* ZrNiZn4 (R3m), (10-11) surface: RPBE (remark: on the Zn side of (10−11), C next to Zn, O to Zr) DFT-RPBE CO2 dissociation barrier starting from the gas-phase molecule 0.417 eV, RPBE transition-state energy for CO2 dissociation 0.42 eV, dissociative chemisorption energy of CO2 with fragments on neighbouring sites at the RPBE level 0.03 eV